First-principles data

formula & space group & method & remark & result \\
\hline
PdS$_5$Ta$_2$ & C2/m & r2SCAN+rVV10 & - & unit cell volume 601.0 Å³; number of formula units Z 4 \\
CaF2 & P42/mnm & DFT-PBE & - & unit cell volume (6 atoms) 98.25 Å³ \\
MgCaAuAg & F-43m & r2SCAN+SOC & - & unit cell volume 334.4 Å³; number of atoms in the cell 16 \\
baddeleyite-type TiO2 & P21/c & r2SCAN+D3(BJ) & - & unit cell volume 114.8 Å³; number of formula units Z 4; volume per atom 9.565 Å³ \\
GeH & R$\bar{3}$m & HSE06+D3 & doubtful: it relaxed to a cell whose proportions differ from the given one's by over 8% & unit cell volume (hexagonal axes) 219.5 Å³; number of atoms in the cell 12 \\
AsBa$_2$Te$_4$ & P2$_1$/m & r2SCAN+rVV10 & - & unit cell volume 504.8 Å³; number of formula units Z 2; volume per atom 36.06 Å³ \\
Bi$_4$BrNO$_4$ & C2/m & DFT (LDA) & - & unit cell volume (Z = 2) 353.0 Å³; volume per atom 17.65 Å³ \\
CdS & P63mc & PET-MAD-S 1.6+D3(BJ) (machine-learned potential) & - & unit cell volume (16 atoms) 399.6 Å³ \\
As$_2$Ga$_3$O$_{12}$P & C2 & MACE-MPA-0 (machine-learned potential) & - & unit cell volume 527.1 Å³; number of formula units Z 2 \\
YSc3O6 & Ia-3 & r2SCAN+rVV10 & - & unit cell volume 1003 Å³; number of atoms in the cell 80 \\
Ga$_5$IrU & P4/mmm & DFT (LDA) & - & unit cell volume 119.1 Å³; number of atoms in the cell 7; volume per atom 17.02 Å³ \\
C$_{24}$H$_{28}$N$_2$O$_6$ & P$\bar{1}$ & r2SCAN+rVV10 & - & unit cell volume (60 atoms) 520.8 Å³; volume per atom 8.680 Å³ \\
ordered Zr$_{0.5}$Ti$_{0.5}$Te$_3$ & Pm & r2SCAN+rVV10 & - & unit cell volume (8 atoms) 227.4 Å³; volume per atom 28.43 Å³ \\
CaCu5-type Ni$_5$Y & - & DFT (r2SCAN) & - & unit cell volume 79.44 Å³; number of formula units Z 1 \\
AlRu$_2$Ta & P4/mmm & SevenNet-l3i5 (machine-learned potential) & - & unit cell volume 60.94 Å³; number of atoms in the cell 4; volume per atom 15.24 Å³ \\
HgBeZn2S2Se2 & P2 & HISS & - & unit cell volume (Z = 1) 167.3 Å³ \\
rutile-type O$_2$Ru & - & DFT-PBE & - & unit cell volume (6 atoms) 63.77 Å³ \\
Sc2PdCu & P4/mmm & DFT-PBEsol & - & unit cell volume 67.98 Å³; number of formula units Z 1; volume per atom 16.99 Å³ \\
MoNi$_2$Rh & Pmm2 & DFT (r2SCAN) & - & unit cell volume (8 atoms) 100.0 Å³ \\
olivine-type Al$_2$BeO$_4$ & - & BEEF-vdW & - & unit cell volume 235.5 Å³; number of formula units Z 4; volume per atom 8.410 Å³ \\
MnS & I$\bar{4}$m2 & DFT (r2SCAN) & - & unit cell volume 85.24 Å³; number of atoms in the cell 4 \\
Br$_2$Ce$_2$NS & Pmc2$_1$ & r2SCAN+rVV10 & - & unit cell volume (12 atoms) 304.8 Å³; volume per atom 25.40 Å³ \\
Ca$_3$Ga$_4$Ru$_4$ & I$\bar{4}$3m & DFT (r2SCAN) & - & unit cell volume (22 atoms) 443.1 Å³ \\
C$_3$Ga$_6$N$_2$ & R$\bar{3}$m & DFT-PBEsol & - & unit cell volume (hexagonal axes, Z = 3) 398.0 Å³ \\